At the BEEF-vdW level, tetragonal Sc2Ni2Sn (P4/mbm) shows a net spin moment of 0.00 μ_B/atom.
At the r2SCAN+U level, rhombohedral FeVF6 (R-3) shows a net spin moment of 0.38 μ_B/atom.
At the r2SCAN level, tetragonal Mn2NiZnN (P4/mmm) shows a net spin moment of 0.00 μ_B/atom.
At the r2SCAN+rVV10 level, hexagonal Sn3Se5 (P-6m2) shows a net spin moment of 0.00 μ_B/atom.
At the r2SCAN+rVV10 level, monoclinic CsRb2OsCl8 (P2/m) shows a net spin moment of 0.00 μ_B/atom.
At the r2SCAN level, MnPd12Cu6 (R-3) (remark: the magnetic order is undecided) shows a net spin moment of 0.29 μ_B/atom.
According to r2SCAN, monoclinic PbRuF5 (C2/c) has a net spin moment of 0.00 μ_B/atom.
At the r2SCAN level, trigonal Mn2Rh3Sb (P-3m1) (+3% biaxial strain parallel to (0001)) shows a net spin moment of 1.67 μ_B/atom.
At the r2SCAN level, orthorhombic Mg3Ag3Ga8 (Immm) shows a net spin moment of 0.00 μ_B/atom.
At the r2SCAN+SOC level, Heusler MnRu2Sb shows a net spin moment of 1.02 μ_B/atom.
According to r2SCAN+U, rhombohedral Zn5Co19O32 (R3m) has a net spin moment of 0.00 μ_B/atom.
At the r2SCAN level, Rh3Te8 (R-3) shows a net spin moment of 0.00 μ_B/atom.
At the r2SCAN level, monoclinic HfVN3 (C2/c) shows a net spin moment of 0.00 μ_B/atom.
At the PBEsol level, rhombohedral Cd5Mn3Se4Te4 (R3m) (remark: not the ground state) shows a net spin moment of 0.93 μ_B/atom.
According to r2SCAN, orthorhombic ScMn2Si2 (Pbcm) has a net spin moment of 0.00 μ_B/atom.
At the r2SCAN level, tetragonal SrCoIn6 (P4/mmm) shows a net spin moment of 0.00 μ_B/atom.
According to r2SCAN, monoclinic YBi3O6 (C2) has a net spin moment of 0.00 μ_B/atom.
At the r2SCAN+SOC level, cubic CrGa (Fd-3m) shows a net spin moment of 0.00 μ_B/atom.
At the LDA level, tetragonal CdCoSnSe4 (I-4) (remark: not the ground state) shows a net spin moment of 0.43 μ_B/atom.
According to r2SCAN, tetragonal FeIr2Pt (100) (I-4m2) (5.7 Å thick) has a net spin moment of 1.01 μ_B/atom.
At the r2SCAN level, orthorhombic Ti7Nb3 (Immm) shows a net spin moment of 0.06 μ_B/atom.
At the LDA level, CaMgVI6 (P312) (+2% biaxial strain in the (0001) plane, other dimensions held) shows a net spin moment of 0.33 μ_B/atom.
According to r2SCAN, orthorhombic TiPtCu2 (Pmmn) has a net spin moment of 0.00 μ_B/atom.
According to r2SCAN+rVV10, tetragonal AgScTe2 (I-42d) has a net spin moment of 0.00 μ_B/atom.
At the r2SCAN level, hexagonal BaGe2NbN5 (P-62c) shows a net spin moment of 0.00 μ_B/atom.
According to PBEsol, rhombohedral Gd2Rh3Al (R-3m) (at p = 5 GPa) has a net spin moment of 2.34 μ_B/atom.
According to r2SCAN+rVV10, C36 MgNi2 (P63/mmc) (remark: the magnetic order is undecided) has a net spin moment of 0.18 μ_B/atom.
According to r2SCAN+rVV10, rhombohedral RbGdS2 (R-3m) has a net spin moment of 0.00 μ_B/atom.
At the BLYP level, tetragonal BaMo2O4 (I41/amd) shows a net spin moment of 0.00 μ_B/atom.
At the HSEsol level, triclinic Ag3HgPO4 (P1) shows a net spin moment of 0.00 μ_B/atom.
According to r2SCAN, Cs3AgF5 (P4/mbm) has a net spin moment of 0.11 μ_B/atom.
According to r2SCAN+rVV10, wurtzite MgTe has a net spin moment of 0.00 μ_B/atom.